Simulation summary

tetragonal In<sub>4</sub>GeSb<sub>2</sub>Te(001) (I-42m), outermost layer half a plane of Sb, subsurface 2 In / r2SCAN+rVV10 / shift of the outer Sb atoms toward the vacuum, relative to the slab midplane 0.09 Å
monoclinic Mn<sub>2</sub>VS<sub>4</sub> (P2<sub>1</sub>/m) / r2SCAN+rVV10 / heat of formation -1.1 eV atom⁻¹
cubic AgCr<sub>2</sub>Te<sub>4</sub>(110) (Fd-3m), outermost layer half a plane of Cr, subsurface Te / r2SCAN+rVV10 / work function φ 4.6 eV
trigonal CsScGe<sub>2</sub>Br<sub>8</sub> (P-3) / r2SCAN+rVV10 / mean atoms-in-molecules (AIM) charge on Cs 0.87 e / mean atoms-in-molecules (AIM) charge on Sc 1.91 e / mean atoms-in-molecules (AIM) charge on Ge 1.01 e / mean atoms-in-molecules (AIM) charge on Br -0.60 e
orthorhombic SiGe<sub>2</sub> (Imm2) / MACE-MPA-0 (machine-learned potential) / atomic volume 22 Å³ per atom
trigonal SrTiTeO<sub>6</sub> (P-31c), 600 K / r²SCAN / frequency at which the normalised accumulated lattice thermal conductivity for 100 nm crystallites reaches 50% 70 cm⁻¹ / frequency at which the normalised accumulated lattice thermal conductivity for 100 nm crystallites reaches 90% 245 cm⁻¹
B<sub>17</sub>Ta<sub>49</sub>Ti<sub>34</sub> glass / r²SCAN (remark: a learned potential made the glass) / mass density 11.1 g/cm³
hexagonal Ti<sub>6</sub>Sn<sub>2</sub>As (P-62m) / r²SCAN / resistivity at 300 K with current parallel to a 140 micro-ohm cm / electrical resistivity along the c axis at 300 K 26 micro-ohm cm